Simulation summary

Compound & Space group & Method & Result \\
\hline
Bi$_{2}$LaLi$_{2}$Ag & P-3m1, No. 164 & HSE06 & cell volume V (Z = 1) 145.4 Å³ \\
SnNa$_{2}$O$_{3}$ & C2/c, No. 15 & r²SCAN+rVV10 & cell volume V 569.3 Å³; number of atoms in the cell 48 \\
FeCrNa$_{2}$F$_{6}$ & C2/m, No. 12 & CHGNet 0.3.0 (machine-learned potential) & unit cell volume 248.9 Å³; number of atoms in the cell 20; volume per atom 12.44 Å³ \\
Pd & Fm-3m & LDA & volume of the conventional unit cell (4 atoms) 56.27 Å³; volume per atom 14.07 Å³ \\
Cs3NaNp3S8 & R-3m & r²SCAN+rVV10 & volume of the unit cell (hexagonal axes, Z = 3) 1375 Å³ \\
MgSiO$_{3}$ & R-3c, No. 167 & r2SCAN & unit cell volume (hexagonal axes) 312.9 Å³; number of formula units Z 6 \\
ULaK$_{2}$S$_{4}$ & P2/m, No. 10 & r²SCAN+rVV10 & volume of the unit cell (Z = 1) 223.0 Å³ \\
GaNi$_{4}$As$_{3}$ & P-6m2, No. 187 & PET-OMat-S (machine-learned potential) & volume of the unit cell 114.3 Å³; number of formula units Z 1 \\
L21 TiFe$_{2}$Si & - & r2SCAN & cell volume V 179.8 Å³; number of formula units Z 4 \\
Ta3WMo4N4 & P4mm & PET-MAD-S 1.6 (machine-learned potential) & unit cell volume (12 atoms) 147.3 Å³; volume per atom 12.27 Å³ \\
SnGe & F-43m & GFN1-xTB (tight binding) & unit cell volume 226.2 Å³; number of formula units Z 4 \\
TiTa4S10 & R3m & r²SCAN+rVV10 & volume of the unit cell (hexagonal axes) 881.5 Å³; number of atoms in the cell 45 \\